Simulation summary

Within r2SCAN, Ga13Ta5 (space group Cmmm) is found to have an interband ε2 (0.5 eV) of 22, an interband ε2 (0.75 eV) of 17, an interband ε2 (1 eV) of 19, an interband ε2 (1.25 eV) of 16, an interband ε2 (1.5 eV) of 17 and an interband ε2 (2 eV) of 21.